Simulation summary

Q: What does r2SCAN+U+rVV10 give for trigonal CdFe₂I₂Br₆ [P3̄, trigonal]?
A: The energy above hull (E_hull) is 150 meV/atom, the volumetric mass density is 4.10 g/cm³ and the spin-orbit-corrected formation energy per atom is -0.589 eV atom⁻¹.

Q: What does r2SCAN+rVV10 give for triclinic CsHg₂AuBr₈ [P1̄, triclinic]?
A: The energy above hull (E_hull) is 50 meV/atom, the E_coh per atom is 2.16 eV atom⁻¹, the volumetric mass density is 5.48 g/cm³ and the spin-orbit-corrected formation energy per atom is -0.662 eV atom⁻¹.

Q: What does r2SCAN meta-GGA give for orthorhombic ZnO (zinc oxide) [Pnma, orthorhombic]?
A: The energy above hull (E_hull) is 48 meV/atom, the E_coh per atom is 3.74 eV atom⁻¹ and the volumetric mass density is 5.60 g/cm³.
Experimentally, ZnO (P63mc) has a cohesive energy of 3.78 eV per atom (heats of formation). Experimentally, ZnO (phase not stated) has a density of 5606 kg/m³, or 5.606 g/cm³ (hexagonal).

Task: estimate the r2SCAN+rVV10 result for rhombohedral SnTe (tin telluride) [R3m, rhombohedral].
Answer: energy above hull (E_hull) 0.0 meV/atom, E_coh per atom 3.27 eV atom⁻¹, volumetric mass density 6.40 g/cm³ and spin-orbit-corrected formation energy per atom -0.271 eV atom⁻¹
Measurements on SnTe (Fm-3m) find a cohesive energy of 568 kJ/mol (heats of formation) and a formation enthalpy of -14.5 kcal/mol (298 K). Measurements on SnTe (cubic, Fm-3m) find a density of 6.45 g/cm³.

Q: What does r2SCAN+U give for KNa2PuBr6 [R3]?
A: The energy above hull (E_hull) is 22 meV/atom and the volumetric mass density is 3.94 g/cm³.

Q: What does r2SCAN+rVV10 give for Na2BaCaBr6 [R3]?
A: The energy above hull (E_hull) is 52 meV/atom, the E_coh per atom is 3.68 eV atom⁻¹ and the volumetric mass density is 3.57 g/cm³.

Q: What does r2SCAN+rVV10 give for PtSe2 [R-3m]?
A: The energy above hull (E_hull) is 10 meV/atom, the E_coh per atom is 4.27 eV atom⁻¹, the volumetric mass density is 8.63 g/cm³ and the spin-orbit-corrected formation energy per atom is -0.425 eV atom⁻¹.
In the lab, PtSe2 (P-3m1) shows a density of 9.53 g/cm³.

Q: What does r2SCAN meta-GGA give for tetragonal Rb₂NaAmF₆ [I4/m, tetragonal]?
A: The energy above hull (E_hull) is 46 meV/atom, the E_coh per atom is 4.36 eV atom⁻¹, the volumetric mass density is 5.05 g/cm³ and the spin-orbit-corrected formation energy per atom is -3.362 eV atom⁻¹.

Task: estimate the r2SCAN+U result for triclinic BaCu(SeO₄)₂ [P1̄, triclinic].
Answer: energy above hull (E_hull) 37 meV/atom and volumetric mass density 4.88 g/cm³

Q: What does r2SCAN meta-GGA give for monoclinic Rb₂NaAl₆F₂₁ [C2, monoclinic]?
A: The energy above hull (E_hull) is 1 meV/atom, the E_coh per atom is 5.16 eV atom⁻¹ and the volumetric mass density is 3.20 g/cm³.

Q: What does r2SCAN+U give for monoclinic Rb₃FeO₃ [C2/m, monoclinic]?
A: The energy above hull (E_hull) is 0.0 meV/atom and the volumetric mass density is 4.23 g/cm³.

Task: estimate the r2SCAN+U result for Ba2SmMoO6 [P-1] (remark: 4f levels left out).
Answer: energy above hull (E_hull) 0.0 meV/atom, volumetric mass density 6.67 g/cm³ and net magnetisation without the 4f contribution 0.00 μB per formula unit

Task: estimate the r2SCAN+rVV10 result for Bi2OSCl2 [Pmc21].
Answer: energy above hull (E_hull) 77 meV/atom, E_coh per atom 3.36 eV atom⁻¹, volumetric mass density 6.70 g/cm³ and spin-orbit-corrected formation energy per atom -0.958 eV atom⁻¹

Q: What does r2SCAN+rVV10 give for monoclinic C₁₂H₁₂F₈I₂N₂ [P2₁/c, monoclinic]?
A: The energy above hull (E_hull) is 344 meV/atom, the E_coh per atom is 4.41 eV atom⁻¹, the volumetric mass density is 2.38 g/cm³ and the spin-orbit-corrected formation energy per atom is -0.517 eV atom⁻¹.

Q: What does r2SCAN+rVV10 give for monoclinic Rb₂Nd₂US₆ [C2/m, monoclinic] (remark: 4f levels left out)?
A: The energy above hull (E_hull) is 26 meV/atom, the volumetric mass density is 4.32 g/cm³ and the net magnetisation without the 4f contribution is 0.00 μB per formula unit.

Q: What does r2SCAN+rVV10 give for tetragonal Cs₂TiI₅Br [I4mm, tetragonal]?
A: The energy above hull (E_hull) is 4 meV/atom, the E_coh per atom is 3.09 eV atom⁻¹, the volumetric mass density is 4.72 g/cm³ and the spin-orbit-corrected formation energy per atom is -1.387 eV atom⁻¹.

Q: What does r2SCAN meta-GGA give for hexagonal molybdenum disilicide?
A: The energy above hull (E_hull) is 30 meV/atom, the E_coh per atom is 5.43 eV atom⁻¹ and the volumetric mass density is 6.33 g/cm³.
Measurements on it find a density of 6.32 g/cm³ (β, CrSi2 type).

Task: estimate the r2SCAN+rVV10 result for orthorhombic RaPoI [Immm, orthorhombic].
Answer: energy above hull (E_hull) 42 meV/atom, E_coh per atom 3.44 eV atom⁻¹, volumetric mass density 6.53 g/cm³ and spin-orbit-corrected formation energy per atom -1.538 eV atom⁻¹

Q: What does r2SCAN+rVV10 give for orthorhombic LiAg₅Br₂Cl₄ [Amm2, orthorhombic]?
A: The energy above hull (E_hull) is 53 meV/atom, the E_coh per atom is 2.92 eV atom⁻¹ and the volumetric mass density is 5.03 g/cm³.

Task: estimate the r2SCAN meta-GGA result for Cs4CdZnSn2 [C2/m].
Answer: energy above hull (E_hull) 2 meV/atom, E_coh per atom 1.75 eV atom⁻¹, volumetric mass density 4.32 g/cm³ and spin-orbit-corrected formation energy per atom -0.278 eV atom⁻¹

Task: estimate the r2SCAN+U+rVV10 result for monoclinic RbLiWBr₆ [C2/c, monoclinic].
Answer: energy above hull (E_hull) 51 meV/atom and volumetric mass density 4.18 g/cm³

Task: estimate the r2SCAN+U result for orthorhombic MnO₂ (manganese dioxide) [Pbcn, orthorhombic].
Answer: energy above hull (E_hull) 18 meV/atom and volumetric mass density 5.28 g/cm³
Measurements on MnO2 (phase not stated) find a density of 5.03 g/cm³ (synthetic).

Task: estimate the r2SCAN meta-GGA result for hexagonal Sr₄Ta₂O₉ [P6₃/m, hexagonal].
Answer: energy above hull (E_hull) 7 meV/atom, E_coh per atom 6.51 eV atom⁻¹, volumetric mass density 6.04 g/cm³ and spin-orbit-corrected formation energy per atom -3.267 eV atom⁻¹

Task: estimate the r2SCAN meta-GGA result for orthorhombic LiNd₄AgO₈ [Cmmm, orthorhombic] (remark: 4f levels left out).
Answer: energy above hull (E_hull) 0.0 meV/atom and volumetric mass density 6.96 g/cm³

Task: estimate the r2SCAN+rVV10 result for orthorhombic Cs₂CuBr₂Cl₂ [Cmce, orthorhombic].
Answer: energy above hull (E_hull) 0.0 meV/atom, E_coh per atom 3.18 eV atom⁻¹ and volumetric mass density 4.06 g/cm³

Task: estimate the r2SCAN+rVV10 result for triclinic C₁₂H₃₂Br₂NiO₄S₆ [P1̄, triclinic].
Answer: energy above hull (E_hull) 55 meV/atom, E_coh per atom 3.95 eV atom⁻¹ and volumetric mass density 1.96 g/cm³

Task: estimate the r2SCAN+rVV10 result for Rb4Np3PuSe8 [R-3m].
Answer: energy above hull (E_hull) 0.0 meV/atom, E_coh per atom 4.52 eV atom⁻¹, volumetric mass density 6.27 g/cm³ and spin-orbit-corrected formation energy per atom -1.763 eV atom⁻¹

Task: estimate the r2SCAN meta-GGA result for K3VO2(SO4)2 [P21].
Answer: energy above hull (E_hull) 7 meV/atom, E_coh per atom 4.66 eV atom⁻¹ and volumetric mass density 2.52 g/cm³

Q: What does r2SCAN meta-GGA give for monoclinic BaZr(AsO₄)₂ [C2/m, monoclinic]?
A: The energy above hull (E_hull) is 0.0 meV/atom, the E_coh per atom is 5.41 eV atom⁻¹ and the volumetric mass density is 4.37 g/cm³.

Task: estimate the r2SCAN+U result for Rb3PbMn2F9 [P-3m1].
Answer: energy above hull (E_hull) 25 meV/atom, volumetric mass density 4.78 g/cm³ and spin-orbit-corrected formation energy per atom -2.885 eV atom⁻¹

Task: estimate the r2SCAN meta-GGA result for Sn4O(PO4)2 [P-1].
Answer: energy above hull (E_hull) 41 meV/atom, E_coh per atom 4.90 eV atom⁻¹, volumetric mass density 4.19 g/cm³ and spin-orbit-corrected formation energy per atom -1.867 eV atom⁻¹

Q: What does r2SCAN+U give for orthorhombic Co₂OF₃ [Cmcm, orthorhombic]?
A: The energy above hull (E_hull) is 62 meV/atom and the volumetric mass density is 4.77 g/cm³.